Calculated properties

With DFT (PBEsol), we obtain for BiSr$_2$SbO$_6$ [R3, no. 146] a unit cell volume (hexagonal axes, 30 atoms) of 465.3 Å³.